Simulation summary

When the osmium/germanium(110) contact is calculated with r²SCAN with HSE06 band edges, the Schottky barrier Φ$_n$ is 0.33 eV and the Schottky barrier Φ$_p$ is 0.32 eV. In experiments on Os on Ge, the Schottky barrier for electrons is 0.4 eV (300 K, n-type).

When Sr2CoSbO6 in P21/c is calculated with r²SCAN+U, the distance to the convex hull is 5 meV/atom, the mass density is 6.06 g/cc and the spin-orbit-corrected formation energy per atom is -2.284 eV atom⁻¹.

We ran r²SCAN on Ba$_2$AgOsO$_6$ in I4/m and found that its ΔE$_f$ is -1.87 eV atom⁻¹.

We ran r²SCAN+rVV10 on AgCuZnSnTe$_4$ in I$\bar{4}$ and found that its second-order elastic constant C$_{11}$ is 66.1 GPa, its second-order elastic constant C$_{12}$ is 42.8 GPa, its second-order elastic constant C$_{13}$ is 42.5 GPa, its second-order elastic constant C$_{33}$ is 66.0 GPa, its second-order elastic constant C$_{44}$ is 26.4 GPa and its second-order elastic constant C$_{66}$ is 25.8 GPa.